| Compound | Symmetry | Theory | Incompressibility [GPa] |
|---|---|---|---|
| RbNaS | P4/nmm | r2SCAN+rVV10 | 26 |
| LuOH | F-43m | MACE-MPA-0 (machine-learned potential) | 136 |